Calculations on Pd2PtGa8 in C2/m with r²SCAN yield a free-carrier plasma frequency of 4.82 eV, a root-mean-square Fermi velocity of 8.21 ×10⁵ m/s, a resistivity–mean free path product (ρλ) of 18.2 ×10⁻¹⁶ Ω m², a plasma frequency along the direction where it is lowest of 3.77 eV, a maximum plasma energy ħω_p of 5.78 eV and a ρ0λ along the best axis of 13.5 ×10⁻¹⁶ Ω m².

Calculations on Li4AgGe in Cmcm, No. 63 with r²SCAN yield a free-carrier plasma frequency of 4.28 eV, a root-mean-square Fermi velocity of 5.87 ×10⁵ m/s, a resistivity–mean free path product (ρλ) of 16.8 ×10⁻¹⁶ Ω m², a plasma frequency along the direction where it is lowest of 3.22 eV, a maximum plasma energy ħω_p of 5.08 eV and a ρ0λ along the best axis of 12.6 ×10⁻¹⁶ Ω m².

Calculations on FePd5Te in P4/mmm, No. 123 with r²SCAN yield a free-carrier plasma frequency of 2.53 eV, a root-mean-square Fermi velocity of 2.68 ×10⁵ m/s, a resistivity–mean free path product (ρλ) of 23.3 ×10⁻¹⁶ Ω m², a plasma frequency along the direction where it is lowest of 2.19 eV, a maximum plasma energy ħω_p of 2.68 eV and a ρ0λ along the best axis of 19.7 ×10⁻¹⁶ Ω m².

Calculations on BiSb2Te4 in R-3m, No. 166 with r²SCAN+rVV10 yield a free-carrier plasma frequency of 4.43 eV, a root-mean-square Fermi velocity of 6.93 ×10⁵ m/s, a resistivity–mean free path product (ρλ) of 19.2 ×10⁻¹⁶ Ω m², a plasma frequency along the direction where it is lowest of 3.27 eV, a maximum plasma energy ħω_p of 4.91 eV and a ρ0λ along the best axis of 16.4 ×10⁻¹⁶ Ω m².

With r²SCAN+rVV10, we obtain for La3SnSb in Cmmm a free-carrier plasma frequency of 1.24 eV, a root-mean-square Fermi velocity of 2.48 ×10⁵ m/s, a resistivity–mean free path product (ρλ) of 87.0 ×10⁻¹⁶ Ω m², a plasma frequency along the direction where it is lowest of 1.00 eV, a maximum plasma energy ħω_p of 1.51 eV and a ρ0λ along the best axis of 60.9 ×10⁻¹⁶ Ω m².

Calculations on Ti3BO in Cmcm, No. 63 with r²SCAN yield a free-carrier plasma frequency of 3.06 eV, a root-mean-square Fermi velocity of 2.60 ×10⁵ m/s, a resistivity–mean free path product (ρλ) of 14.7 ×10⁻¹⁶ Ω m², a plasma frequency along the direction where it is lowest of 2.76 eV, a maximum plasma energy ħω_p of 3.48 eV and a ρ0λ along the best axis of 11.2 ×10⁻¹⁶ Ω m².

Calculations on NbNiRh2 in P4/mmm, No. 123 with r²SCAN yield a free-carrier plasma frequency of 4.43 eV, a root-mean-square Fermi velocity of 5.14 ×10⁵ m/s, a resistivity–mean free path product (ρλ) of 14.3 ×10⁻¹⁶ Ω m², a plasma frequency along the direction where it is lowest of 4.00 eV, a maximum plasma energy ħω_p of 4.62 eV and a ρ0λ along the best axis of 13.1 ×10⁻¹⁶ Ω m².

With r²SCAN, we obtain for CoNi2Pd6 in Fmmm, No. 69 a free-carrier plasma frequency of 6.19 eV, a root-mean-square Fermi velocity of 5.04 ×10⁵ m/s, a resistivity–mean free path product (ρλ) of 8.14 ×10⁻¹⁶ Ω m², a plasma frequency along the direction where it is lowest of 5.96 eV, a maximum plasma energy ħω_p of 6.38 eV and a ρ0λ along the best axis of 7.56 ×10⁻¹⁶ Ω m².

With r²SCAN, we obtain for CrRh7 in Fm-3m, No. 225 a free-carrier plasma frequency of 8.06 eV, a root-mean-square Fermi velocity of 5.74 ×10⁵ m/s, a resistivity–mean free path product (ρλ) of 4.59 ×10⁻¹⁶ Ω m² and a degree of spin polarization of the current of 22 %.

With r²SCAN, we obtain for Pt7InSb2 in I4/mmm a free-carrier plasma frequency of 4.99 eV, a root-mean-square Fermi velocity of 7.77 ×10⁵ m/s, a resistivity–mean free path product (ρλ) of 16.3 ×10⁻¹⁶ Ω m², a plasma frequency along the direction where it is lowest of 4.70 eV, a maximum plasma energy ħω_p of 5.54 eV and a ρ0λ along the best axis of 13.8 ×10⁻¹⁶ Ω m².

With r²SCAN, we obtain for TiMo4 in R-3m, No. 166 a free-carrier plasma frequency of 5.69 eV, a root-mean-square Fermi velocity of 6.52 ×10⁵ m/s, a resistivity–mean free path product (ρλ) of 10.6 ×10⁻¹⁶ Ω m², a plasma frequency along the direction where it is lowest of 4.75 eV, a maximum plasma energy ħω_p of 6.10 eV and a ρ0λ along the best axis of 9.36 ×10⁻¹⁶ Ω m².

Calculations on Ag12Zn3In in P4/mmm, No. 123 with r²SCAN yield a free-carrier plasma frequency of 7.50 eV, a root-mean-square Fermi velocity of 11.6 ×10⁵ m/s, a resistivity–mean free path product (ρλ) of 10.6 ×10⁻¹⁶ Ω m², a plasma frequency along the direction where it is lowest of 7.04 eV, a maximum plasma energy ħω_p of 7.72 eV and a ρ0λ along the best axis of 10.0 ×10⁻¹⁶ Ω m².

With r²SCAN, we obtain for Co4AlSe8 in F-43m, No. 216 a free-carrier plasma frequency of 1.28 eV, a root-mean-square Fermi velocity of 1.18 ×10⁵ m/s and a resistivity–mean free path product (ρλ) of 38.5 ×10⁻¹⁶ Ω m².

Calculations on Ti3Fe3Ge2Si in P-62m, No. 189 with r²SCAN yield a free-carrier plasma frequency of 2.15 eV, a root-mean-square Fermi velocity of 2.19 ×10⁵ m/s, a resistivity–mean free path product (ρλ) of 25.2 ×10⁻¹⁶ Ω m², a plasma frequency along the direction where it is lowest of 1.66 eV, a maximum plasma energy ħω_p of 2.89 eV and a ρ0λ along the best axis of 14.9 ×10⁻¹⁶ Ω m².

Calculations on Y4CTe3 in Cmmm, No. 65 with r²SCAN+rVV10 yield a free-carrier plasma frequency of 2.57 eV, a root-mean-square Fermi velocity of 4.55 ×10⁵ m/s, a resistivity–mean free path product (ρλ) of 35.6 ×10⁻¹⁶ Ω m², a plasma frequency along the direction where it is lowest of 2.20 eV, a maximum plasma energy ħω_p of 2.86 eV and a ρ0λ along the best axis of 30.4 ×10⁻¹⁶ Ω m².

With r²SCAN, we obtain for Ni3VTe2S2 in Cmm2, No. 35 a free-carrier plasma frequency of 2.23 eV, a root-mean-square Fermi velocity of 2.45 ×10⁵ m/s, a resistivity–mean free path product (ρλ) of 26.2 ×10⁻¹⁶ Ω m², a plasma frequency along the direction where it is lowest of 1.89 eV, a maximum plasma energy ħω_p of 2.68 eV and a ρ0λ along the best axis of 16.9 ×10⁻¹⁶ Ω m².

Calculations on HfPd2Cu in P4/mmm, No. 123 with r²SCAN yield a free-carrier plasma frequency of 4.99 eV, a root-mean-square Fermi velocity of 7.21 ×10⁵ m/s, a resistivity–mean free path product (ρλ) of 14.5 ×10⁻¹⁶ Ω m², a plasma frequency along the direction where it is lowest of 4.04 eV, a maximum plasma energy ħω_p of 5.40 eV and a ρ0λ along the best axis of 12.2 ×10⁻¹⁶ Ω m².

With r²SCAN, we obtain for Tb2Co2I in P6_3/mmc, No. 194 a free-carrier plasma frequency of 2.46 eV, a root-mean-square Fermi velocity of 3.54 ×10⁵ m/s, a resistivity–mean free path product (ρλ) of 32.0 ×10⁻¹⁶ Ω m², a plasma frequency along the direction where it is lowest of 1.19 eV, a maximum plasma energy ħω_p of 2.89 eV and a ρ0λ along the best axis of 24.0 ×10⁻¹⁶ Ω m².

With r²SCAN+rVV10, we obtain for Sr3Pd2Sb3 in Cmcm, No. 63 a free-carrier plasma frequency of 2.55 eV, a root-mean-square Fermi velocity of 4.99 ×10⁵ m/s, a resistivity–mean free path product (ρλ) of 39.8 ×10⁻¹⁶ Ω m², a plasma frequency along the direction where it is lowest of 2.04 eV, a maximum plasma energy ħω_p of 3.12 eV and a ρ0λ along the best axis of 28.2 ×10⁻¹⁶ Ω m².

Calculations on TiCu2Zn in Fm-3m with r²SCAN yield a free-carrier plasma frequency of 4.30 eV, a root-mean-square Fermi velocity of 4.89 ×10⁵ m/s and a resistivity–mean free path product (ρλ) of 13.4 ×10⁻¹⁶ Ω m².

With r²SCAN, we obtain for Y6CuSe5 in C2/m, No. 12 a free-carrier plasma frequency of 2.33 eV, a root-mean-square Fermi velocity of 4.08 ×10⁵ m/s, a resistivity–mean free path product (ρλ) of 39.6 ×10⁻¹⁶ Ω m², a plasma frequency along the direction where it is lowest of 2.28 eV, a maximum plasma energy ħω_p of 2.39 eV and a ρ0λ along the best axis of 37.7 ×10⁻¹⁶ Ω m².

Calculations on Ce6B2C3Br3 in P2/m, No. 10 with r²SCAN yield a free-carrier plasma frequency of 1.06 eV, a root-mean-square Fermi velocity of 1.39 ×10⁵ m/s, a resistivity–mean free path product (ρλ) of 81.1 ×10⁻¹⁶ Ω m², a plasma frequency along the direction where it is lowest of 0.43 eV, a maximum plasma energy ħω_p of 1.65 eV and a ρ0λ along the best axis of 43.8 ×10⁻¹⁶ Ω m².

With r²SCAN, we obtain for Cu2Zn6Al in C2/m, No. 12 a free-carrier plasma frequency of 7.78 eV, a root-mean-square Fermi velocity of 12.0 ×10⁵ m/s, a resistivity–mean free path product (ρλ) of 10.3 ×10⁻¹⁶ Ω m², a plasma frequency along the direction where it is lowest of 7.32 eV, a maximum plasma energy ħω_p of 8.31 eV and a ρ0λ along the best axis of 9.35 ×10⁻¹⁶ Ω m².

Calculations on La8Sn5Te in I-4, No. 82 with r²SCAN yield a free-carrier plasma frequency of 1.39 eV, a root-mean-square Fermi velocity of 1.97 ×10⁵ m/s, a resistivity–mean free path product (ρλ) of 54.0 ×10⁻¹⁶ Ω m², a plasma frequency along the direction where it is lowest of 1.36 eV, a maximum plasma energy ħω_p of 1.45 eV and a ρ0λ along the best axis of 49.9 ×10⁻¹⁶ Ω m².